According to DFT-r2SCAN, Ca₉Mn₂N₈ [#8] has a unit cell volume of 643.0 Å³ and a number of formula units Z of 2. According to DFT-PBEsol, Sc5SeP4 [R-3m] has a unit cell volume (hexagonal axes, Z = 3) of 552.7 Å³.